First-principles data

[r²SCAN] alpha-Cu₂O₇P₂(110) surface, top layer 3 O, then Cu: Cu magnetic moment (topmost sites, within atomic spheres) = 0.64 Bohr magnetons